Simulation summary

revPBE run on AlInPAs in No. 160 finished: cell volume V (hexagonal axes) = 304.3 Å³, number of formula units Z = 3
r2SCAN meta-GGA run on ZnAu2Zr3 in No. 123 finished: cell volume V (6 atoms) = 117.1 Å³, volume per atom = 19.52 Å³
PET-OMat-S (machine-learned potential) run on Ga3Ag5 in No. 12 finished: cell volume V (Z = 2) = 283.9 Å³
r2SCAN+rVV10 run on Sn2AgTe3 in No. 71 finished: cell volume V (Z = 2) = 343.3 Å³, volume per atom = 28.61 Å³
HSE06+D3 run on Te2O3Cl2 in No. 2 finished: cell volume V (14 atoms) = 297.6 Å³
MS-B86bl run on K2PtCl6-type rubidium hexachlorotitanate finished: cell volume V = 1178 Å³, number of atoms in the cell = 36
HSE06 hybrid DFT run on InBiSe3 in No. 62 finished: cell volume V = 570.9 Å³, number of formula units Z = 4
SevenNet-0 (machine-learned potential) run on TiNbSr2O6 in No. 123 finished: cell volume V = 130.2 Å³, number of formula units Z = 1